r²SCAN gives the Mössbauer signal from 193Ir nuclei in Co7Ir3 [Amm2] a mean isomer shift δ with respect to metallic iridium of 0.57 mm/s.

r2SCAN+D3(BJ) gives the (11-20) facet of AgIn3 [P-6m2] (4.8 Å thick film) a mean density of states in a window of roughly ±0.2 eV centred on EF of 0.443 states/eV per atom.

r²SCAN gives Ti4Nb3Pd [Pmmm] a DOS(EF) of 1.33 per eV per atom.

r2SCAN+rVV10 predicts that Pb6Te3SeS2 [Pmmm] (remark: doubtful) has an electron effective mass of 0.17 m₀.

r²SCAN gives ScInNb2O8 [P2] a bulk elastic modulus of 180 GPa.

HSE predicts that Sm3CuSnS7 [P63] (remark: 4f levels left out) has a theoretical bandgap of 2.66 eV.

DD-r2SCANH predicts that Nb2Co2SiGe [P-4m2] (-2.4% uniaxial strain along [001]) has a theoretical smallest valence-to-conduction band gap at the same k-point of 1.598 eV.

r²SCAN predicts that YBiIn2O6 [P-6m2] (2/2 superlattice) has an electron effective mass of 0.50 m₀.